[r2SCAN+rVV10] PbSn3O8 in No. 3: volume of the conventional unit cell (Z = 1) = 146.4 Å³, volume per atom = 12.20 Å³
[PET-OMat-S (machine-learned potential)] ZrNi2 in No. 227: cell volume (Z = 8) = 335.0 Å³, volume per atom = 13.96 Å³
[rVV10] Mn3BN3 in No. 123: volume of the conventional unit cell (7 atoms) = 64.68 Å³
[r2SCAN+rVV10] LiIn2SbO6 in No. 31: unit cell volume = 242.0 Å³, number of atoms in the cell = 20
[AM05] LaPdP in No. 216: conventional cell volume (12 atoms) = 266.6 Å³
[r2SCAN meta-GGA] Y2IrGe2 in No. 12: unit-cell volume = 414.4 Å³, number of formula units Z = 4, volume per atom = 20.72 Å³
[r2SCAN meta-GGA] Ca2YNi9 in No. 166: unit cell volume (hexagonal axes) = 508.0 Å³, number of atoms in the cell = 36
[r2SCAN+D3(BJ)] BaSb2Nb2O9 in No. 139: conventional cell volume (28 atoms) = 365.1 Å³
[r2SCAN meta-GGA] BeAlB in No. 216: unit cell volume = 121.2 Å³, number of formula units Z = 4, volume per atom = 10.10 Å³
[r2SCAN+U] FeTi5Nb18O36 in P3: volume of the unit cell = 786.6 Å³, number of formula units Z = 1
[DFT (PBEsol)] In2NP in No. 156: volume of the unit cell (Z = 2) = 160.6 Å³
[PBE+U] Cs2FeAs2O7 in No. 9: cell volume V = 1065 Å³, number of atoms in the cell = 48, volume per atom = 22.19 Å³
[BEEF-vdW] Hf5ZrCoIn2 in No. 38: volume of the unit cell = 380.5 Å³, number of formula units Z = 2, volume per atom = 21.14 Å³
[r2SCAN+rVV10] CoV in No. 221: unit cell volume (2 atoms) = 23.90 Å³
[r2SCAN meta-GGA] La2PtSe in No. 123: volume of the unit cell (Z = 1) = 113.1 Å³
[r2SCAN meta-GGA] ZnGa2GeN4 in Cmc21: unit cell volume (Z = 4) = 362.9 Å³, volume per atom = 11.34 Å³